Computed values

MnIrPd in P4/nmm / r2SCAN / unit cell volume: 85.92 Å³ / number of formula units Z: 2